## KMgCuS$_2$ (#13), under 3 GPa pressure
DFT-r2SCAN results
lowest optical-branch frequency at the BZ center (negative for an imaginary mode): 14.46 cm-1

## CaCo$_2$Si$_2$N (#139), (100) slab, 7.4 Å thick film
DFT-PBEsol results
work function Φ: 4.36 eV

## half-Heusler ScNiBi (F-43m)
r²SCAN+rVV10 results
formation energy per atom: -0.71 eV per atom

## Mo$_8$BS$_{16}$Cl$_3$ (#155)
r²SCAN+rVV10 results
average volume per atom: 19.8 Å³ per atom

## KRbCdSiS$_4$ (#23)
MGGAC results
remark: doubtful
directionally averaged hole effective mass (harmonic mean): 2.004 m_0

## Pd$_2$Pt$_2$Cu (#71)
DFT-r2SCAN results
imaginary part of the dielectric constant due to interband transitions at 0.5 eV: 153
imaginary part of the dielectric constant due to interband transitions at 0.75 eV: 92
imaginary part of the dielectric constant due to interband transitions at 1 eV: 63
imaginary part of the dielectric constant due to interband transitions at 1.25 eV: 50
imaginary part of the dielectric constant due to interband transitions at 1.5 eV: 35
imaginary part of the dielectric constant due to interband transitions at 2 eV: 20

## Sr$_2$NiRhO$_6$ (#14)
r²SCAN+U results
valence-band separation E$_{v1}$ − E$_{v2}$ within the VBM spin channel: 0.00 eV

## La$_4$PdPt$_3$Si$_4$ (#5), (001) plane strained biaxially by +2%, remaining dimensions unchanged
DFT-PBEsol results
average DOS within approximately ±0.4 eV of the Fermi level: 0.684 states/eV per atom
strain energy E$_s$: 13.38 meV atom⁻¹
avg. in-plane stress (+ = tension): 4.808 GPa